Calculated properties

formula & space group & system & theory & defect's donor level by DD-RSH-CAM, below the conduction-band bottom [eV] & defect's acceptor level by DD-RSH-CAM, above the valence-band top [eV] & defect's deepest level by DD-RSH-CAM, from the nearer band edge [eV] \\
\hline
Li4Ta3NbO12 (lithium tantalum niobium oxide) & R3, No. 146 & Ge dopant on a Nb site (Ge_Nb) & the study of a defect in DD-RSH-CAM (with r²SCAN's lattice and size correction) & 4.35 & 2.21 & 2.21 \\
GeSi7 & P-43m & interstitial Rh & the study of a defect in DD-RSH-CAM (with r²SCAN's lattice and size correction) & 0.68 & 0.65 & 0.30 \\
La3Ga5O12 & Ia-3d & Pt on Ga's site & the study of a defect in DD-RSH-CAM (with r²SCAN's lattice and size correction) & 2.12 & 4.47 & 2.12 \\